r2SCAN+rVV10 predicts that tetragonal GaInLi₂Te₄ [I-4, tetragonal] has a calculated least direct gap slope with log volume of -2.91 eV and a hydrostatic bulk modulus of 29.4 GPa. r2SCAN meta-GGA gives monoclinic Ca₂MoO₅ [C2, monoclinic] a calculated least direct gap slope with log volume of -1.61 eV and a hydrostatic bulk modulus of 77.5 GPa. r2SCAN+rVV10 predicts that orthorhombic GeS₂Sn [Pmn2₁, orthorhombic] has a calculated least direct gap slope with log volume of 2.99 eV and a hydrostatic bulk modulus of 29.5 GPa. r2SCAN meta-GGA predicts that orthorhombic AsCaLi [Pnma, orthorhombic] has a calculated least direct gap slope with log volume of 2.89 eV and a hydrostatic bulk modulus of 43.8 GPa. r2SCAN meta-GGA predicts that orthorhombic ClFOPb₂ [Cmme, orthorhombic] has a calculated least direct gap slope with log volume of 3.13 eV and a hydrostatic bulk modulus of 38.2 GPa. r2SCAN+rVV10 predicts that monoclinic C₁₄H₁₀Au₂CuN₆ [P2₁/c, monoclinic] has a calculated least direct gap slope with log volume of 2.02 eV and a hydrostatic bulk modulus of 14.2 GPa. r2SCAN+rVV10 gives monoclinic B₂Se₇Tl₂ [C2/c, monoclinic] a calculated least direct gap slope with log volume of 2.09 eV and a hydrostatic bulk modulus of 22.2 GPa. r2SCAN meta-GGA predicts that tetragonal Cu₂InO₄ [I4₁/a, tetragonal] has a calculated least direct gap slope with log volume of 1.18 eV, a log moment slope with log volume of 0.27 and a hydrostatic bulk modulus of 175 GPa.